Simulation summary

compound & symmetry & method & result \\
\hline
Ta$_3$PtN & No. 63 & r²SCAN & CIELAB lightness L* 80; a* coordinate in CIELAB color space -1; b* (CIELAB color) 1; CIELAB chroma 2 \\
Nb$_3$Pd & No. 223 & optPBE-vdW & bulk modulus B$_0$ 184 GPa \\